First-principles data

r²SCAN gives copper dissolved at low concentration in FeWB in Pnma (remark: it replaces Fe) a dissolution energy at saturation of 0.94 eV and a volume change of 0.1 Å³ per solute atom.